Simulation summary

NaMnTiS4 (P2/m) by r2SCAN meta-GGA => n(Mn 3d) per atom summed over filled states 5.2, barycentre of the filled part of the Mn 3d band referenced to the Fermi energy -3.67 eV, n(Ti 3d) per atom summed over filled states 2.6, n(S 3p) per atom summed over filled states 4.8, barycentre of the filled part of the S 3p band referenced to the Fermi energy -3.38 eV
Na2GdIO6 (P21/c) by r2SCAN meta-GGA => n(O 2p) per atom summed over filled states 5.0, band center ε_2p − E$_{VBM}$ of occupied O states -1.96 eV
C20H20F6PS12 (P1) by r2SCAN+rVV10 => n(S 3p) per atom summed over filled states 3.7, barycentre of the filled part of the S 3p band referenced to the Fermi energy -5.02 eV, n(F 2p) per atom summed over filled states 5.4, barycentre of the filled part of the F 2p band referenced to the Fermi energy -6.70 eV
CeRhIrGe$_2$ (P4/nmm, #129) by r2SCAN meta-GGA => n(Ce 5d) per atom summed over filled states 2.2, barycentre of the filled part of the Ce 5d band referenced to the Fermi energy -2.78 eV, n(Ce 4f) per atom summed over filled states 1.1, barycentre of the filled part of the Ce 4f band referenced to the Fermi energy -0.43 eV, n(Rh 4d) per atom summed over filled states 8.3, barycentre of the filled part of the Rh 4d band referenced to the Fermi energy -2.84 eV
Pd$_5$GaTe (P4/mmm, #123) by r2SCAN meta-GGA => n(Pd 4d) per atom summed over filled states 9.3, barycentre of the filled part of the Pd 4d band referenced to the Fermi energy -3.25 eV, n(Ga 4s) per atom summed over filled states 1.2, barycentre of the filled part of the Ga 4s band referenced to the Fermi energy -7.09 eV, n(Ga 4p) per atom summed over filled states 2.0, barycentre of the filled part of the Ga 4p band referenced to the Fermi energy -4.22 eV
RbBaMnO$_4$ (Pnma, #62) by r2SCAN+U => n(Rb 4p) per atom summed over filled states 6.0, band center ε_4p − E$_{VBM}$ of occupied Rb states -10.00 eV, n(Ba 5p) per atom summed over filled states 5.9, band center ε_5p − E$_{VBM}$ of occupied Ba states -11.38 eV, n(Mn 3d) per atom summed over filled states 4.8, band center ε_3d − E$_{VBM}$ of occupied Mn states -4.37 eV
K2SrZn2O4 (C2/m) by r2SCAN meta-GGA => n(K 3p) per atom summed over filled states 6.0, band center ε_3p − E$_{VBM}$ of occupied K states -12.56 eV, n(Zn 3d) per atom summed over filled states 9.9, band center ε_3d − E$_{VBM}$ of occupied Zn states -4.89 eV, n(O 2p) per atom summed over filled states 5.3, band center ε_2p − E$_{VBM}$ of occupied O states -1.40 eV
Gd3CuGeS7 (P63) by r2SCAN meta-GGA => n(Gd 5d) per atom summed over filled states 1.8, n(Gd 4f) per atom summed over filled states 7.1, band center ε_4f − E$_{VBM}$ of occupied Gd states -4.79 eV, n(Cu 3d) per atom summed over filled states 9.7, band center ε_3d − E$_{VBM}$ of occupied Cu states -1.77 eV, n(Ge 4s) per atom summed over filled states 1.2
RhPtCuZn (F-43m, #216) by r2SCAN meta-GGA => n(Rh 4d) per atom summed over filled states 8.6, barycentre of the filled part of the Rh 4d band referenced to the Fermi energy -1.95 eV, n(Pt 5d) per atom summed over filled states 9.2, barycentre of the filled part of the Pt 5d band referenced to the Fermi energy -3.08 eV, n(Cu 3d) per atom summed over filled states 9.7, barycentre of the filled part of the Cu 3d band referenced to the Fermi energy -2.30 eV
Hf4Ga3 (P6/mmm) by r2SCAN meta-GGA => n(Hf 5d) per atom summed over filled states 3.0, barycentre of the filled part of the Hf 5d band referenced to the Fermi energy -1.79 eV, n(Ga 4s) per atom summed over filled states 1.0, barycentre of the filled part of the Ga 4s band referenced to the Fermi energy -7.09 eV, n(Ga 4p) per atom summed over filled states 2.4, barycentre of the filled part of the Ga 4p band referenced to the Fermi energy -3.50 eV
CaPt$_3$P (P4/nmm, #129) by r2SCAN meta-GGA => n(Pt 5d) per atom summed over filled states 9.0, barycentre of the filled part of the Pt 5d band referenced to the Fermi energy -3.58 eV, n(P 3p) per atom summed over filled states 3.7, barycentre of the filled part of the P 3p band referenced to the Fermi energy -5.50 eV
C14H13NO7 (P21) by r2SCAN+rVV10 => n(C 2p) per atom summed over filled states 2.6, band center ε_2p − E$_{VBM}$ of occupied C states -4.73 eV, n(H 1s) per atom summed over filled states 0.7, band center ε_1s − E$_{VBM}$ of occupied H states -5.21 eV, n(O 2p) per atom summed over filled states 4.4, band center ε_2p − E$_{VBM}$ of occupied O states -3.34 eV
Cu2PtO4 (C2/m) by r2SCAN+U => n(Cu 3d) per atom summed over filled states 9.2, band center ε_3d − E$_{VBM}$ of occupied Cu states -4.13 eV, n(Pt 5d) per atom summed over filled states 7.6, band center ε_5d − E$_{VBM}$ of occupied Pt states -4.31 eV, n(O 2p) per atom summed over filled states 5.0, band center ε_2p − E$_{VBM}$ of occupied O states -4.39 eV
Ti10In3Sb3 (P-62m) by r2SCAN meta-GGA => n(Sb 5s) per atom summed over filled states 1.5, barycentre of the filled part of the Sb 5s band referenced to the Fermi energy -10.52 eV, n(Sb 5p) per atom summed over filled states 3.7, barycentre of the filled part of the Sb 5p band referenced to the Fermi energy -3.93 eV
Fe2IrO6 (P42/mnm) by r2SCAN+U => n(Fe 3d) per atom summed over filled states 5.6, barycentre of the filled part of the Fe 3d band referenced to the Fermi energy -6.10 eV, n(Ir 5d) per atom summed over filled states 6.1, barycentre of the filled part of the Ir 5d band referenced to the Fermi energy -4.83 eV, n(O 2p) per atom summed over filled states 5.0, barycentre of the filled part of the O 2p band referenced to the Fermi energy -3.72 eV
Y2AuTe (No. 63) by r2SCAN+rVV10 => n(Y 4d) per atom summed over filled states 2.1, barycentre of the filled part of the Y 4d band referenced to the Fermi energy -2.63 eV, n(Au 5d) per atom summed over filled states 9.5, barycentre of the filled part of the Au 5d band referenced to the Fermi energy -5.03 eV, n(Te 5s) per atom summed over filled states 1.6, barycentre of the filled part of the Te 5s band referenced to the Fermi energy -12.45 eV
WNi4Pd3 (I4/mmm) by r2SCAN meta-GGA => n(W 5d) per atom summed over filled states 4.9, barycentre of the filled part of the W 5d band referenced to the Fermi energy -3.69 eV, n(Ni 3d) per atom summed over filled states 8.8, barycentre of the filled part of the Ni 3d band referenced to the Fermi energy -1.93 eV, n(Pd 4d) per atom summed over filled states 9.3, barycentre of the filled part of the Pd 4d band referenced to the Fermi energy -3.45 eV
EuIr$_4$B$_4$ (P4$_2$/n, #86) by r2SCAN meta-GGA => n(B 2p) per atom summed over filled states 2.4, barycentre of the filled part of the B 2p band referenced to the Fermi energy -5.27 eV
Lu(TeO$_3$)F (P2$_1$/m, #11) by r2SCAN meta-GGA => n(Lu 5d) per atom summed over filled states 1.1, band center ε_5d − E$_{VBM}$ of occupied Lu states -3.47 eV, n(Lu 4f) per atom summed over filled states 14, band center ε_4f − E$_{VBM}$ of occupied Lu states -1.81 eV, n(Te 5s) per atom summed over filled states 1.3, band center ε_5s − E$_{VBM}$ of occupied Te states -7.91 eV
CsGeTaS$_5$ (P-1, #2) by r2SCAN+rVV10 => n(S 3p) per atom summed over filled states 4.6, band center ε_3p − E$_{VBM}$ of occupied S states -2.04 eV
C$_{28}$H$_{28}$Br$_2$Cd$_2$N$_4$O$_{10}$ (P-1, #2) by r2SCAN+rVV10 => n(N 2p) per atom summed over filled states 3.5, band center ε_2p − E$_{VBM}$ of occupied N states -4.80 eV, n(H 1s) per atom summed over filled states 0.6, band center ε_1s − E$_{VBM}$ of occupied H states -5.63 eV, n(Cd 4d) per atom summed over filled states 10, band center ε_4d − E$_{VBM}$ of occupied Cd states -6.47 eV
BaIn$_2$Bi (Cmcm, #63) by r2SCAN+rVV10 => n(Ba 5p) per atom summed over filled states 6.0, barycentre of the filled part of the Ba 5p band referenced to the Fermi energy -14.28 eV, n(In 5s) per atom summed over filled states 1.2, barycentre of the filled part of the In 5s band referenced to the Fermi energy -5.50 eV, n(In 5p) per atom summed over filled states 2.2, barycentre of the filled part of the In 5p band referenced to the Fermi energy -2.89 eV
Cs2CuMnBr6 (P4/nmm) by r2SCAN+U+rVV10 => n(Cs 5p) per atom summed over filled states 6.0, band center ε_5p − E$_{VBM}$ of occupied Cs states -7.09 eV, n(Cu 3d) per atom summed over filled states 9.5, band center ε_3d − E$_{VBM}$ of occupied Cu states -2.21 eV, n(Mn 3d) per atom summed over filled states 5.2, band center ε_3d − E$_{VBM}$ of occupied Mn states -3.89 eV
NiRh3In4 (I4/mmm) by r2SCAN meta-GGA => n(Ni 3d) per atom summed over filled states 9.0, barycentre of the filled part of the Ni 3d band referenced to the Fermi energy -1.76 eV, n(Rh 4d) per atom summed over filled states 8.5, barycentre of the filled part of the Rh 4d band referenced to the Fermi energy -2.54 eV, n(In 5s) per atom summed over filled states 1.0, barycentre of the filled part of the In 5s band referenced to the Fermi energy -6.97 eV
YRuZn (Imma, #74) by r2SCAN meta-GGA => n(Y 4d) per atom summed over filled states 2.2, barycentre of the filled part of the Y 4d band referenced to the Fermi energy -2.20 eV, n(Ru 4d) per atom summed over filled states 7.6, barycentre of the filled part of the Ru 4d band referenced to the Fermi energy -2.10 eV, n(Zn 3d) per atom summed over filled states 9.9, barycentre of the filled part of the Zn 3d band referenced to the Fermi energy -7.29 eV
Y$_2$Ru$_5$SnB$_2$ (P4/mbm, #127) by r2SCAN meta-GGA => n(Y 4d) per atom summed over filled states 2.0, barycentre of the filled part of the Y 4d band referenced to the Fermi energy -2.44 eV, n(Ru 4d) per atom summed over filled states 7.4, barycentre of the filled part of the Ru 4d band referenced to the Fermi energy -2.11 eV, n(Sn 5s) per atom summed over filled states 1.2, barycentre of the filled part of the Sn 5s band referenced to the Fermi energy -8.20 eV
Mn$_4$SiSb$_2$ (I4/mcm, #140) by r2SCAN meta-GGA => n(Mn 3d) per atom summed over filled states 5.7, barycentre of the filled part of the Mn 3d band referenced to the Fermi energy -2.99 eV, n(Si 3p) per atom summed over filled states 3.3, barycentre of the filled part of the Si 3p band referenced to the Fermi energy -4.53 eV, n(Sb 5s) per atom summed over filled states 1.7, barycentre of the filled part of the Sb 5s band referenced to the Fermi energy -9.90 eV
La$_2$Nb$_2$N$_5$ (C2/m, #12) by r2SCAN meta-GGA => n(La 5d) per atom summed over filled states 1.4, barycentre of the filled part of the La 5d band referenced to the Fermi energy -3.76 eV, n(La 4f) per atom summed over filled states 0.2, barycentre of the filled part of the La 4f band referenced to the Fermi energy -2.68 eV, n(Nb 4d) per atom summed over filled states 3.0, barycentre of the filled part of the Nb 4d band referenced to the Fermi energy -4.39 eV
Ti$_2$TaSn (Cmcm, #63) by r2SCAN meta-GGA => n(Ti 3d) per atom summed over filled states 2.9, barycentre of the filled part of the Ti 3d band referenced to the Fermi energy -1.40 eV, n(Ta 5d) per atom summed over filled states 4.2, barycentre of the filled part of the Ta 5d band referenced to the Fermi energy -1.50 eV, n(Sn 5s) per atom summed over filled states 1.3, barycentre of the filled part of the Sn 5s band referenced to the Fermi energy -8.31 eV
EuY$_3$(PO$_4$)$_4$ (Cm, #8) by r2SCAN meta-GGA => n(Eu 5d) per atom summed over filled states 1.2, band center ε_5d − E$_{VBM}$ of occupied Eu states -3.43 eV, n(Eu 4f) per atom summed over filled states 6.1, band center ε_4f − E$_{VBM}$ of occupied Eu states -0.74 eV, n(Y 4d) per atom summed over filled states 1.1, band center ε_4d − E$_{VBM}$ of occupied Y states -3.36 eV
BaYb$_2$CoO$_5$ (Pnma, #62) by r2SCAN+U => n(Co 3d) per atom summed over filled states 7.2, band center ε_3d − E$_{VBM}$ of occupied Co states -3.25 eV, n(O 2p) per atom summed over filled states 5.1, band center ε_2p − E$_{VBM}$ of occupied O states -2.88 eV
C$_{10}$H$_8$N$_2$OS$_2$ (P-1, #2) by r2SCAN+rVV10 => n(C 2p) per atom summed over filled states 2.8, band center ε_2p − E$_{VBM}$ of occupied C states -4.75 eV, n(H 1s) per atom summed over filled states 0.7, band center ε_1s − E$_{VBM}$ of occupied H states -5.48 eV, n(O 2p) per atom summed over filled states 4.6, band center ε_2p − E$_{VBM}$ of occupied O states -3.10 eV